DFT results

Compound & Space group & Theory & Remark & Result \\
\hline
TaWMo2Se8 & P3m1 & PBE+D3(BJ) & - & cell volume (12 atoms) 241.9 Å³ \\
monoclinic InAl$_4$P$_2$Sb$_3$ & Cm & DFT-PBEsol & - & unit cell volume 521.7 Å³; number of formula units Z 2 \\
tetragonal Zn$_2$SSe & P$\bar{4}$m2 & Stillinger-Weber (force field) & - & unit cell volume 85.91 Å³; number of formula units Z 1; volume per atom 21.48 Å³ \\
CrV3O10 & P-4m2 & r2SCAN+U+rVV10 & - & conventional cell volume 171.5 Å³; number of atoms in the cell 14 \\
orthorhombic KScHf$_2$O$_6$ & Pmm2 & DFT-PBE & - & cell volume 144.7 Å³; number of formula units Z 1; volume per atom 14.47 Å³ \\
ZrWTi2Si4 & Pmm2 & DFT-r2SCAN & - & unit cell volume 126.4 Å³; number of atoms in the cell 8; volume per atom 15.80 Å³ \\
cubic V$_6$OsCo & Pm$\bar{3}$ & BEEF-vdW & - & cell volume 105.6 Å³; number of formula units Z 1; volume per atom 13.20 Å³ \\
Cs2U3PuO12 & R-3m & r2SCAN+U & - & unit cell volume (hexagonal axes, Z = 3) 1064 Å³ \\
cubic Li$_2$Pt$_3$B & P4$_3$32 & DFT-HSE06 & - & conventional cell volume (24 atoms) 311.3 Å³; volume per atom 12.97 Å³ \\
cubic ZrIrCoAl & F$\bar{4}$3m & DFT-PBEsol & - & volume of the conventional unit cell (Z = 4) 235.7 Å³ \\
orthorhombic Co$_2$N & Pbcn & HSE03 & - & unit-cell volume (Z = 4) 104.2 Å³ \\
CrB-type ThRh & - & DFT-r2SCAN & - & unit-cell volume (8 atoms) 185.8 Å³ \\
tetragonal Cu$_3$GeS$_4$ & I$\bar{4}$2m & DFT-r2SCAN & - & volume of the unit cell (Z = 2) 287.4 Å³ \\
orthorhombic LuB$_2$C$_2$ & Pbam & DFT-r2SCAN & - & cell volume 198.6 Å³; number of atoms in the cell 20 \\
monoclinic ScRhCu$_2$ & P2/m & DFT-r2SCAN & - & volume of the conventional unit cell (80 atoms) 1125 Å³ \\
rhombohedral Sr$_2$CoH$_6$I & R$\bar{3}$m & r2SCAN+rVV10 & - & volume of the conventional unit cell (hexagonal axes) 452.4 Å³; number of atoms in the cell 30; volume per atom 15.08 Å³ \\
hexagonal LiYbAs & P6$_3$/mmc & DFT-r2SCAN & - & cell volume V 118.3 Å³; number of atoms in the cell 6 \\
monoclinic Ni$_2$Cu$_4$Al$_7$Sn & Pm & MACE-MPA-0 (machine-learned potential) & - & unit cell volume (14 atoms) 203.9 Å³; volume per atom 14.56 Å³ \\
tetragonal Ti$_5$Ni$_3$ & P4/mmm & DFT-PBEsol & - & unit cell volume 111.0 Å³; number of atoms in the cell 8 \\
rhombohedral NiFe(PO$_4$)$_2$ & R3 & r2SCAN+U & - & unit cell volume (hexagonal axes) 1264 Å³; number of atoms in the cell 108 \\
orthorhombic MnFe$_5$Ga$_6$ & Immm & DFT-r2SCAN & not the ground state; doubtful & unit cell volume 317.9 Å³; number of formula units Z 2 \\
cubic LaYGaSi & F$\bar{4}$3m & DFT-PBEsol & - & volume of the conventional unit cell 370.8 Å³; number of atoms in the cell 16 \\
tetragonal FeSi$_5$ & I4/mcm & r2SCAN+rVV10 & - & unit-cell volume 308.6 Å³; number of atoms in the cell 24; volume per atom 12.86 Å³ \\
tetragonal RbInO$_2$ & I$\bar{4}$2d & r2SCAN+rVV10 & - & unit cell volume 300.0 Å³; number of formula units Z 4 \\